Al3As2Sb (P3m1), at 4 GPa by PET-MAD-S 1.6 (machine-learned potential) => average lattice thermal conductivity at 300 K 24.85 W/mK, lattice contribution to the thermal conductivity normal to the c axis at 300 K 29.62 W/mK, lattice thermal conductivity in the c direction at 300 K 15.32 W/mK, directionally averaged lattice thermal conductivity at 300 K without isotope scattering 25.01 W/mK
SrPbAlNbO6 (No. 216) by r²SCAN => average lattice thermal conductivity at 300 K 4.256 W/mK, directionally averaged lattice thermal conductivity at 300 K without isotope scattering 4.261 W/mK